Computed values

formula & symmetry & case & method & result \\
\hline
tetragonal Na$_{2}$AlH$_{5}$ & P4/mmm & - & DFT-PBEsol & minimum optical phonon frequency ω$_{min}$ at the Γ point (imaginary modes negative) -268.9 cm^-1; mean electronic dielectric constant ε$_{∞}$ 3.177; zero-frequency electronic refractive index (directional average) 1.782 \\
(100)-oriented monoclinic SnGeS$_{3}$ surface & P2$_{1}$/c & - & r²SCAN+rVV10 & γ$_{surf}$ 0.17 J/m² \\
(110)-oriented K2NiF4-type SrLaCoO$_{4}$ surface & I4mm & terminated by a half-occupied layer of O, with SrLaCoO$_{2}$ beneath, from the bulk band edges & DFT-HSE06 & surface ionisation energy 6.43 eV \\
monoclinic TlCaVBr$_{6}$ & C2/c & - & r²SCAN+U+rVV10 & opposite-spin valence band edge below the VBM 0.00 eV; opposite-spin conduction band edge above the CBM 1.25 eV \\